Within PBEsol+DMFT, Ba2SrRuO6 (space group R-3) is found to have a Sommerfeld parameter γ of 55.39 mJ/(mol K²). Within PBEsol+DMFT, Pt2RhCo4Ni (space group P4/mmm, no. 123) is found to have a Sommerfeld parameter γ of 115.20 mJ/(mol K²). Within PBEsol+DMFT, B2 CoSi (+1.6% uniaxial deformation along [001]) is found to have a Sommerfeld parameter γ of 7.086 mJ/(mol K²). In the lab, unstrained CoSi (P213) shows a Sommerfeld coefficient of 1.3 mJ/(mol K²). Within r²SCAN+U, FeGeF6 (space group P-1, no. 2) is found to have a vib. entropy (50 K) of 14.4 J/(mol K), a vib. entropy (100 K) of 48.0 J/(mol K), a vib. entropy (200 K) of 120.0 J/(mol K), a vib. entropy (298 K) of 179.2 J/(mol K), a vib. entropy (600 K) of 302.4 J/(mol K) and a vib. entropy (1000 K) of 400.8 J/(mol K). RbMoO(PO4)Cl (space group P4/nmm) was studied in harmonic phonons (r²SCAN+U, with PBEsol+U's Born charges), where its high-to-low edge ratio of the lowest vibrational band gap in r2SCAN with a Hubbard U correction (1 if no gap exists) equals 1.17, its phonon zero-point energy E_ZP from r2SCAN with a Hubbard U correction equals 73.8 meV atom⁻¹, its S_vib (298 K, r2SCAN+U) equals 216.0 J/(mol K) and its harmonic isochoric heat capacity at 298 K from r2SCAN with a Hubbard U correction equals 163.8 J/(mol K). Within DFT (r2SCAN), Na3MnSc2Se6 (space group C2/m) is found to have a convex hull distance ΔE_hull of 23 meV atom⁻¹, an atomisation energy per atom of 4.01 eV/atom, a DOS at the Fermi level of 0.19 per eV per atom, a band-structure Sommerfeld coefficient γ_band of 5.4 mJ/(mol K²) and a mass density of 4.23 g/cc. LaRh3Zn2 (space group P6/mmm, no. 191) was studied in DFT (r2SCAN), where its convex hull distance ΔE_hull equals 15 meV atom⁻¹, its atomisation energy per atom equals 4.46 eV/atom, its DOS at the Fermi level equals 0.50 per eV per atom, its band-structure Sommerfeld coefficient γ_band equals 7.08 mJ/(mol K²) and its mass density equals 9.30 g/cc. Ti3O (space group R-3c, no. 167) was studied in PBEsol+DMFT, where its Sommerfeld parameter γ equals 5.512 mJ/(mol K²). RhAu5Zn8 (space group I-4, no. 82) was studied in DFT (r2SCAN), where its convex hull distance ΔE_hull equals 104 meV atom⁻¹, its atomisation energy per atom equals 2.62 eV/atom, its DOS at the Fermi level equals 0.31 per eV per atom, its band-structure Sommerfeld coefficient γ_band equals 10.2 mJ/(mol K²), its mass density equals 11.89 g/cc and its heat of formation with spin-orbit effects included equals -0.175 eV/atom. Within DFT (r2SCAN), Mo3Mn3B8 (space group Pmm2, no. 25) is found to have a convex hull distance ΔE_hull of 26 meV atom⁻¹, an atomisation energy per atom of 5.88 eV/atom, a DOS at the Fermi level of 0.34 per eV per atom, a band-structure Sommerfeld coefficient γ_band of 11.2 mJ/(mol K²) and a mass density of 7.21 g/cc. Within DFT (r2SCAN), Nb2Mo2AlC3 (space group P63/mmc, no. 194) is found to have a convex hull distance ΔE_hull of 29 meV atom⁻¹, an atomisation energy per atom of 6.74 eV/atom, a DOS at the Fermi level of 0.48 per eV per atom, a band-structure Sommerfeld coefficient γ_band of 9.12 mJ/(mol K²) and a mass density of 7.33 g/cc. Within r²SCAN, harmonic, at constant volume, Mg3Sn (space group P63/mmc) is found to have a constant-volume heat capacity at 298 K (r2SCAN, harmonic approximation) of 94.4 J/(mol K).